{"formula": "rhombohedral cobalt arsenate (Co3(AsO4)2)", "sg": "R-3m", "xc": "r²SCAN+U", "magnetic moment [μB/atom]": 0.00}
{"formula": "rhombohedral MgCaO2", "sg": "R-3m", "case": "biaxially strained by -1.6% in the (0001) plane", "xc": "r2SCAN meta-GGA", "lowest zone-centre optic mode frequency (negative when imaginary) [1/cm]": 220.2, "⟨ε_∞⟩": 3.384, "directionally averaged long-wavelength refractive index": 1.840, "optical birefringence (extraordinary minus ordinary)": 0.011}
{"formula": "orthorhombic SrB4Se7", "sg": "Pmn21", "xc": "r2SCAN meta-GGA", "volume per atom [Å^3/atom]": 19.3}
{"formula": "tetragonal Ta2NbCo2Cu", "sg": "I4/mmm", "xc": "MACE-MPA-0 (machine-learned potential)", "volume per atom [Å^3/atom]": 14.5}
{"formula": "BaYPd2Ga2", "sg": "P-3m1", "xc": "DFT (PBEsol)", "volume per atom [Å^3/atom]": 22.6}
{"formula": "Zn2WO4", "sg": "C2/c", "case": "Li on Zn's site, in the growth that favours it most", "xc": "r²SCAN with HSE06 band edges", "E_form (E_F at midgap) [eV]": 0.80}
{"formula": "tetragonal IrIn6", "sg": "P4/mmm", "xc": "r2SCAN meta-GGA", "nearest-neighbour bond length d(Ir–In) [Å]": 2.76, "nearest-neighbour spacing d(In–In) [Å]": 3.10}
{"formula": "tetragonal Cu9Zn2Ge", "sg": "P4/mmm", "xc": "r2SCAN meta-GGA", "remark": "metallic, and in good metals electrons carry most of the heat", "K/G": 2.93, "longitudinal wave speed c_L [km s⁻¹]": 4.92, "transverse elastic wave velocity v_t [km s⁻¹]": 2.38, "mean sound velocity v_m [km s⁻¹]": 2.68, "Debye temperature [K]": 347, "glass limit of κ_lat [W/m-K]": 1.0}
{"formula": "low-barium disilicate", "xc": "r²SCANh", "optical permittivity ε_opt": 2.56}
{"formula": "monoclinic Ag2Al2STe3", "sg": "C2", "xc": "DFT (PBEsol)", "hole effective mass m_h* harmonically averaged over directions [mₑ]": 0.270, "Voigt–Reuss–Hill shear modulus [GPa]": 18.02, "E_Hill [GPa]": 48.60, "ν (Hill average)": 0.349, "isotropic aggregate V_P [km s⁻¹]": 3.859, "polycrystalline transverse sound velocity [km s⁻¹]": 1.859}
{"formula": "monoclinic scandium tantalate (ScTaO4)", "sg": "P21/c", "xc": "DFT (PBEsol)", "hole effective mass m_h* harmonically averaged over directions [mₑ]": 2.697, "Voigt–Reuss–Hill shear modulus [GPa]": 100.7, "E_Hill [GPa]": 260.2, "ν (Hill average)": 0.291, "isotropic aggregate V_P [km s⁻¹]": 7.107}
{"formula": "a-SiAlBaSrON (18.6 at.% Si, 10.2 at.% Al, 10.2 at.% Ba, 5.3 at.% Sr, 31.2 at.% O and 24.5 at.% N)", "xc": "r2SCAN meta-GGA", "remark": "a learned potential made the glass", "low-frequency dielectric constant": 11.3}
{"formula": "orthorhombic Ge5C", "sg": "Imm2", "xc": "optB88-vdW", "remark": "doubtful: it includes the strain energy of another functional's geometry", "formation energy from the elements [eV per atom]": 0.31}
{"formula": "interface between tantalum trialuminide and diamond(100)", "xc": "r²SCAN with HSE06 band edges", "remark": "this method failed its lab check", "Schottky barrier height for electrons [eV]": 4.20, "Schottky barrier height for holes [eV]": 1.10}
{"formula": "orthorhombic La6Au5Sn", "sg": "Cmmm", "xc": "r2SCAN meta-GGA", "plasma frequency [eV]": 3.15, "RMS Fermi velocity [×10⁵ m/s]": 3.83, "figure of merit ρ_0λ [×10⁻¹⁶ Ω m²]": 20.8, "minimum unscreened plasma frequency [eV]": 3.09, "max. plasma freq. [eV]": 3.19, "resistivity × MFP along the best axis [×10⁻¹⁶ Ω m²]": 19.9}
{"formula": "monoclinic NbRuTe2", "sg": "P21/c", "xc": "r²SCAN+rVV10", "average Bader volume of Ru [Å3]": 17.3, "average Bader volume of Nb [Å3]": 14.6, "average Bader volume of Te [Å3]": 31.9}